Q: What does r2SCAN+rVV10 give for SrCuScTe₂Se (#63)?
A: The unsigned quadrupole coupling constant (QCC) of Cu is 3.06 MHz, the highest nuclear quadrupole resonance frequency of copper is 1.53 MHz, the EFG tensor eigenvalue V_zz for Sc is -0.58 ×10²¹ V/m², the quadrupole asymmetry parameter for scandium is 0.78, the unsigned quadrupole coupling constant (QCC) of Sc is 3.09 MHz and the highest nuclear quadrupole resonance frequency of scandium is 0.619 MHz.

Task: estimate the r2SCAN+rVV10 with HSE06 band edges result for Pmmn Cu₃Sn(100) on a Pmc2₁ ScAlN₂(010) [wurtzite (10-10)] substrate (remark: this method failed a lab check: a barrier's change between two metals on one substrate).
Answer: n-SBH 2.04 eV and p-SBH 2.16 eV